At the r2SCAN + spin-orbit coupling level, bismuth sulfide (Bi2S3) (R-3c) (remark: The undoped crystal's own electrons and holes change the coefficient by 10 μV/K or more up to 10¹⁸ per cm³ at 600 K and up to 10¹⁹ at 900 K, and the second set's often at heavier doping and lower temperature too. Those values hang on the gap, and on giving electrons and holes the same relaxation time. r2SCAN usually makes a gap too narrow. HSE06 gives these bands a gap of 0.86 eV) shows a undoped Seebeck coefficient with scattering by density of states (600 K) of 563 μV/K and a undoped Seebeck coefficient with scattering by density of states (900 K) of 379 μV/K.
According to r2SCAN, a Ni1 Pt1(112) slab (I4_1/amd) (Ni1 Pt1-terminated, with Ni1 Pt1 beneath) has a work function of 5.15 eV.
According to r2SCAN+U shifted to the HSE06 gap, Fe2 Gd1 O6 Y1 (Pmc2_1) has a refractive index at long wavelengths of 2.20, an electronic permittivity of 4.83, a refractive index at 589 nm of 2.28, a birefringence at long wavelengths of 0.043, a birefringence at 589 nm of 0.050 and a Abbe number of 19.
According to r2SCAN, Mg1 Pd8 Sb2 (Immm) has an elastic constant (C44) of 65.0 GPa, an elastic constant (C55) of 54.8 GPa and an elastic constant (C66) of 67.3 GPa.
According to r2SCAN0, Au1 Ga1 Te2 (I-42d) (ε = +3.6% along [110], all other strain components zero) has an energy relative to the unstrained cell of 10.84 meV/atom and a uniaxial stress, positive in tension of 3.122 GPa.
According to r2SCAN, Ca8 In2 Ir1 (C2/m) has a shear modulus of 15.2 GPa, a Young's modulus of 38.9 GPa, a Poisson ratio of 0.28, a density of 3.61 g/cm³, a hydrostatic bulk modulus of 29.8 GPa and a universal anisotropy index of 0.54.
At the r2SCAN shifted to the HSE06 gap level, half-Heusler LiAlSi shows a direct absorption at 589 nm of 0.00 per μm and an efficiency of an ideal solar cell 0.5 μm thick by direct absorption of 1.5 %.
At the r2SCAN level, Fe1 In1 Pd6 (P4/mmm) shows a nearest neighbours (Fe–Pd) of 2.71 Å, a nearest neighbours (Pd–Pd) of 2.71 Å and a nearest neighbours (Pd–In) of 2.79 Å.
According to r2SCAN, Mg8 Rh1 Sn2 (Immm) has a reflectance (450 nm) of 66 %, a reflectance (550 nm) of 67 %, a reflectance (633 nm) of 64 % and a reflectance (650 nm) of 64 %.
At the r2SCAN level, the 151Eu Mössbauer spectrum of EuC2 (C2/c) shows an isomer shift against EuF3 (Eu) of -8.5 mm/s, a quadrupole coupling (Eu) of 9.22 mm/s, a field gradient Vzz (Eu) of 7.33 ×10²¹ V/m² and a field gradient's asymmetry (Eu) of 0.36.
At the r2SCAN+U+rVV10 level, Cl4 F1 Rb2 V1 (P4/mmm) shows a formation energy of -2.20 eV per atom.
At the r2SCAN level, Pt3Cu2Ga (Cmmm) shows a shear modulus of 65.2 GPa, a Young's modulus of 177 GPa, a Poisson ratio of 0.36, a density of 15.7 g/cm³, a hydrostatic bulk modulus of 210 GPa and a universal anisotropy index of 1.1.
According to r2SCAN+rVV10, Ia-3 Dy2O3(110) on F-43m GaSb(110) has a work of separation of 0.58 J/m², a shortest distance across of 1.88 Å and an interface dipole of -1.32 eV.
According to r2SCAN+U, NiThO3 (Pnma) has a shear modulus of 74 GPa and a Young's modulus of 195 GPa.
According to r2SCAN, NiPd3Se6 (R3) has a nearest neighbours (Ni–Se) of 2.43 Å and a nearest neighbours (Pd–Se) of 2.53 Å.
According to r2SCAN, the (311) surface of CmPt2 (Fd-3m) (ending in half a plane of Pt over Cm) has a moment within spheres of topmost atoms (Cm) of 6.86 μB.